DFT results

Compound & Symmetry & Method & Result \\
\hline
Mg$_6$CuIn$_2$ & P$\bar{6}$2m, no. 189 & r²SCAN & interband ε2 (0.5 eV) 86; interband ε2 (0.75 eV) 75; interband ε2 (1 eV) 39; interband ε2 (1.25 eV) 34; interband ε2 (1.5 eV) 63; interband ε2 (2 eV) 23 \\
RuRhPt & Pmmn, no. 59 & r²SCAN & interband ε2 (0.5 eV) 292; interband ε2 (0.75 eV) 137; interband ε2 (1 eV) 88; interband ε2 (1.25 eV) 69; interband ε2 (1.5 eV) 56; interband ε2 (2 eV) 35 \\
ThRu$_2$B$_2$ & Fddd, no. 70 & r²SCAN & interband ε2 (0.5 eV) 32; interband ε2 (0.75 eV) 19; interband ε2 (1 eV) 16; interband ε2 (1.25 eV) 17; interband ε2 (1.5 eV) 19; interband ε2 (2 eV) 25 \\
NbVMn2 & P4/mmm & r²SCAN & interband ε2 (0.5 eV) 39; interband ε2 (0.75 eV) 31; interband ε2 (1 eV) 24; interband ε2 (1.25 eV) 21; interband ε2 (1.5 eV) 17; interband ε2 (2 eV) 18 \\
V$_2$MnNiIr$_2$Al$_2$ & P$\bar{4}$m2, no. 115 & r²SCAN & interband ε2 (3 eV) 18; interband ε2 (5 eV) 9.6 \\
SrPtGe2 & Cmcm & r²SCAN & interband ε2 (3 eV) 10; interband ε2 (5 eV) 6.4 \\
Hf9InAl2 & P4/mmm & r²SCAN & interband ε2 (0.5 eV) 60; interband ε2 (0.75 eV) 56; interband ε2 (1 eV) 53; interband ε2 (1.25 eV) 44; interband ε2 (1.5 eV) 31; interband ε2 (2 eV) 29 \\
ScZrCSe & P$\bar{6}$m2, no. 187 & r²SCAN & interband ε2 (0.5 eV) 1.1; interband ε2 (0.75 eV) 0.83; interband ε2 (1 eV) 4.3; interband ε2 (1.25 eV) 7.7; interband ε2 (1.5 eV) 11; interband ε2 (2 eV) 8.7 \\
La$_3$B$_4$ & Immm, no. 71 & r²SCAN & interband ε2 (0.5 eV) 35; interband ε2 (0.75 eV) 26; interband ε2 (1 eV) 20; interband ε2 (1.25 eV) 16; interband ε2 (1.5 eV) 16; interband ε2 (2 eV) 10 \\
Ru$_2$CrSb & Fm$\bar{3}$m, no. 225 & r²SCAN & interband ε2 (0.5 eV) 18; interband ε2 (0.75 eV) 17; interband ε2 (1 eV) 18; interband ε2 (1.25 eV) 18; interband ε2 (1.5 eV) 20; interband ε2 (2 eV) 28 \\
Mg2Ir2Al & Immm & r²SCAN & interband ε2 (3 eV) 8.4; interband ε2 (5 eV) 9.9 \\
Sc$_2$Rh$_3$Al & P4/mmm, no. 123 & r²SCAN & interband ε2 (3 eV) 8.2; interband ε2 (5 eV) 15 \\
RhPdZn4 & C2/m & r²SCAN & interband ε2 (3 eV) 10; interband ε2 (5 eV) 7.7 \\
Ba2Cu & I4/mmm & r2SCAN+rVV10 & interband ε2 (3 eV) 8.0; interband ε2 (5 eV) 3.3 \\
Sr$_2$AgIn$_2$ & Amm2, no. 38 & r²SCAN & interband ε2 (3 eV) 9.5; interband ε2 (5 eV) 4.0 \\
MgTiIrCu & F-43m & r²SCAN & interband ε2 (3 eV) 18; interband ε2 (5 eV) 9.6 \\
SrPd$_6$Sn$_4$ & P$\bar{6}$m2, no. 187 & r²SCAN & interband ε2 (3 eV) 10; interband ε2 (5 eV) 6.6 \\
La$_2$Pt$_9$Ga & Cmmm, no. 65 & r²SCAN & interband ε2 (0.5 eV) 72; interband ε2 (0.75 eV) 53; interband ε2 (1 eV) 43; interband ε2 (1.25 eV) 42; interband ε2 (1.5 eV) 34; interband ε2 (2 eV) 26 \\
MoRu$_3$ & P6$_3$/mmc, no. 194 & r²SCAN & interband ε2 (3 eV) 43; interband ε2 (5 eV) 10 \\
LaTiIr & P4/nmm, no. 129 & r²SCAN & interband ε2 (0.5 eV) 46; interband ε2 (0.75 eV) 21; interband ε2 (1 eV) 21; interband ε2 (1.25 eV) 24; interband ε2 (1.5 eV) 23; interband ε2 (2 eV) 14 \\
Sr$_3$In$_2$Sn$_4$ & C2/m, no. 12 & r²SCAN & interband ε2 (3 eV) 17; interband ε2 (5 eV) 4.9 \\
Zr3GeC2 & P63/mmc & r²SCAN & interband ε2 (0.5 eV) 25; interband ε2 (0.75 eV) 20; interband ε2 (1 eV) 21; interband ε2 (1.25 eV) 22; interband ε2 (1.5 eV) 24; interband ε2 (2 eV) 20 \\
Cu$_2$AuGa$_2$ & C2/m, no. 12 & r²SCAN & interband ε2 (0.5 eV) 107; interband ε2 (0.75 eV) 67; interband ε2 (1 eV) 45; interband ε2 (1.25 eV) 31; interband ε2 (1.5 eV) 23; interband ε2 (2 eV) 18 \\
Y$_2$BiAs & P6$_3$/mmc, no. 194 & r2SCAN+rVV10 & interband ε2 (0.5 eV) 5.7; interband ε2 (0.75 eV) 13; interband ε2 (1 eV) 12; interband ε2 (1.25 eV) 8.1; interband ε2 (1.5 eV) 7.3; interband ε2 (2 eV) 10 \\